Calculated properties

We ran r2SCAN+rVV10 and r2SCAN on Cs2HgO2 in I4/mmm and found that its electron polaron coupling constant α is 4.40, its binding energy of the electron polaron is 114 meV, its electron polaron effective mass is 2.9 m_e, its hole Fröhlich parameter α_h is 6.52 and its ⟨ħω_LO⟩ is 25 meV.
We ran r2SCAN meta-GGA on Ba7 O21 Ta4 Ti2 in R-3m, No. 166 and found that its electron polaron coupling constant α is 6.07, its hole Fröhlich parameter α_h is 4.97, its binding energy E_pol of a hole polaron is 326 meV and its ⟨ħω_LO⟩ is 62 meV.